Simulation summary

PBEsol run on Hf5Nb [Pmm2] finished: volume of the conventional unit cell (6 atoms) = 124.4 Å³, volume per atom = 20.73 Å³
EAM (force field) run on AlCu [R-3m] finished: unit cell volume (hexagonal axes, Z = 3) = 77.89 Å³, volume per atom = 12.98 Å³
r2SCAN run on PtCo4Ni3 [P3m1] finished: cell volume V (8 atoms) = 91.78 Å³, volume per atom = 11.47 Å³
PBEsol run on Sn3Ge2Pb7 [Cm] finished: cell volume (Z = 2) = 873.6 Å³
HSE06 run on Mg3Hf2Ta2N8 [C2/m] finished: unit cell volume (Z = 2) = 347.7 Å³
mBEEF run on HfPdGa [P-6m2] finished: volume of the unit cell = 49.65 Å³, number of formula units Z = 1
r2SCAN run on Sr3Pt3Ga2 [Pnma] finished: unit-cell volume (Z = 4) = 766.1 Å³
PBE run on MgPa2O6 [P42/mnm] finished: volume of the conventional unit cell = 260.1 Å³, number of atoms in the cell = 18
PET-OMat-S (machine-learned potential) run on hcp Pd finished: unit cell volume = 30.77 Å³, number of atoms in the cell = 2
GFN1-xTB (tight binding) run on SnPt3SSe7 [P3m1] finished: unit cell volume = 223.7 Å³, number of formula units Z = 1, volume per atom = 18.64 Å³
MACE-MPA-0 (machine-learned potential) run on MoSb [Pm-3m] finished: unit cell volume = 36.20 Å³, number of atoms in the cell = 2
LDA run on Ga6PSb5 [P3m1] finished: unit cell volume (Z = 1) = 316.7 Å³, volume per atom = 26.39 Å³
r2SCAN run on tetragonal Ba2YCu3O6 [P4/mmm] finished: unit cell volume (Z = 1) = 176.0 Å³
SevenNet-0 (machine-learned potential) run on Hg4SSe2Te [R3m] finished: cell volume V (hexagonal axes) = 751.4 Å³, number of atoms in the cell = 24
PBEsol run on LaCoO3 [P4/mbm] (remark: doubtful) finished: conventional cell volume = 108.8 Å³, number of formula units Z = 2
LAK run on B1 YTe finished: cell volume (8 atoms) = 244.0 Å³
r2SCAN run on antifluorite Rb2Te [Fm-3m] finished: unit cell volume (12 atoms) = 625.6 Å³
r2SCAN run on Hf2Pd4In3 [P-3m1] finished: cell volume = 163.3 Å³, number of atoms in the cell = 9
r2SCAN+rVV10 run on Y7Cu3Te12 [P1] finished: volume of the conventional unit cell = 674.3 Å³, number of formula units Z = 1
HISS run on Cu2Sc2S3Te [C2] finished: unit cell volume = 318.8 Å³, number of formula units Z = 2
HSE06 run on NbPt2 [Immm] finished: unit cell volume (6 atoms) = 93.80 Å³
HSE06+D3 run on AlGeTe3 [P-31m] finished: cell volume V = 300.8 Å³, number of atoms in the cell = 10
MACE-MPA-0 (machine-learned potential) run on Co5Pt4Ni [Pmmm] finished: unit cell volume = 130.7 Å³, number of atoms in the cell = 10
r2SCAN+rVV10 run on Rb2GdYO4 [P2/m] finished: unit cell volume (8 atoms) = 137.3 Å³, volume per atom = 17.16 Å³